First-principles data

Formula  Space group  System  Method  Remark  E_form [eV/atom]  experiment
MgAs₂O₆  P3̄1m, #162  -  HSE06  -  -1.66  -
CsKS  P4₂/mmc, #131  -  AM05  -  -1.15  -
Ti2CrAl  P4/mmm  -  r²SCAN  -  -0.22  -
BaAg₂Zn₄  I4/mmm, #139  -  r²SCAN  -  -0.12  -
CaP₂  P2₁/c, #14  -  r²SCAN  -  -0.91  -
Ba₃PoSe₂  P3̄m1, #164  -  r2SCAN+rVV10  -  -2.20  -
CsTaVS₅  P1̄, #2  -  r2SCAN+rVV10  -  -1.21  -
Cs₂HgGe₂  C2/m, #12  -  r2SCAN+rVV10  -  -0.10  -
Ga₇Al₂  P3̄1m, #162  -  r²SCAN  -  0.13  -
α-GeSe  Pnma, #62  -  BLYP  it relaxed far from the starting structure  -0.25  formation enthalpy -50.3 kJ/mol (298.15 K, fluorine combustion calorimetry)
Ag₉InSn₂  P6̄m2, #187  -  LDA  doubtful: it includes the strain energy of another functional's geometry  0.08  -
VMoN  P31m, #157  -  HSE06  doubtful: it includes the strain energy of another functional's geometry  -0.66  -
MnFeHfSi₂  I4̄m2, #119  -  r²SCAN  doubtful  -0.55  -
NiAu₅In₂  Pmm2, #25  -  r2SCAN-L  doubtful: it includes the strain energy of another functional's geometry  -0.07  -
BaZnGa₆  P4/mmm, #123  -  r²SCAN  -  -0.33  -
Ag₂CuPO₄  P1, #1  nonmagnetic calculation  r²SCAN  -  -1.25  -